Simulation summary

crystal; symmetry; theory; result
monoclinic InAlS3; C2/m, #12; rVV10; "unit cell volume 475.0 Å³; number of atoms in the cell 20"
tetragonal LiBiMgO4; P4122, #91; r2SCAN+rVV10; "unit cell volume 332.6 Å³; number of formula units Z 4; volume per atom 11.88 Å³"
Sr2AlO3H; I4mm; GGA-PBEsol; unit-cell volume (14 atoms) 178.1 Å³
hexagonal TiMn2SiC2; P63/mmc, #194; r²SCAN; "conventional cell volume 125.6 Å³; number of atoms in the cell 12"
trigonal CaBe2As2; P-3m1, #164; r2SCANh; conventional cell volume (Z = 1) 88.15 Å³
tetragonal CaPbCl4; P4/mmm, #123; DFT-LDA; "cell volume 148.6 Å³; number of atoms in the cell 6; volume per atom 24.76 Å³"
orthorhombic Ta3Os2Si3; Cmcm, #63; r²SCAN; unit cell volume (Z = 4) 481.6 Å³
cubic CaCu3Ge4O12; Im-3, #204; MACE-MPA-0 (machine-learned potential); "volume of the conventional unit cell (Z = 2) 395.3 Å³; volume per atom 9.883 Å³"